| Crystal | Space group | Method | Result |
|---|---|---|---|
| RuTlH$_2$Cl$_8$ | No. 2 | r2SCAN+rVV10 | electron DOS mass m$_{de}$ 8.5 mₑ; effective density of states at the conduction band edge at room temperature 6.2e+20 cm^-3; energy separation to the next conduction band of the same spin 0.33 eV; valence-band hole effective mass 30 mₑ; valence-band density-of-states effective mass 15 mₑ; N$_V$ (300 K) 1.4e+21 cm^-3 |
| In$_2$AgF$_7$ | No. 166 | r2SCAN | electron DOS mass m$_{de}$ 0.43 mₑ; effective density of states at the conduction band edge at room temperature 7e+18 cm^-3; energy distance from the lowest conduction band to the next 1.62 eV; valence-band hole effective mass 16 mₑ; valence-band density-of-states effective mass 25 mₑ; N$_V$ (300 K) 3.2e+21 cm^-3 |